First-principles data

Task: estimate the DFT (r2SCAN) result for an isolated Sr solute atom in Hf₁₅Si₁₆Sr in Cm, #8.
Answer: solution energy E_sol of the solute 1.47 eV, dopant ΔH_sol at saturation 2.56 eV and ΔV per solute atom 14.0 Å3

Task: estimate the DFT (r2SCAN) result for a dilute Rh solute in Hf15RhSi16 in Cm (remark: with the Rh on Si).
Answer: solution energy E_sol of the solute -0.56 eV, dopant ΔH_sol at saturation 1.08 eV, ΔV per solute atom 5.9 Å3 and Eb (solute–vacancy) -0.43 eV

Q: What does DFT (r2SCAN) give for an isolated W solute atom in Al₂₄Ti₇W in P4/mmm, #123?
A: The solution energy E_sol of the solute is -1.03 eV, the dopant ΔH_sol at saturation is -0.24 eV and the ΔV per solute atom is -4.8 Å3.

Q: What does DFT (r2SCAN) give for an isolated Ga solute atom in GaPt₁₅Si₂₄ in P3m1, #156 (remark: with the Ga on Si)?
A: The solution energy E_sol of the solute is -0.66 eV, the dopant ΔH_sol at saturation is -0.28 eV, the ΔV per solute atom is 1.6 Å3 and the Eb (solute–vacancy) is -0.19 eV.

Q: What does DFT (r2SCAN) give for a dilute V solute in Hf24VGe15 in Imm2 (remark: with the V on Hf)?
A: The solution energy E_sol of the solute is 0.02 eV, the dopant ΔH_sol at saturation is 0.56 eV, the ΔV per solute atom is -6.2 Å3 and the Eb (solute–vacancy) is 0.23 eV.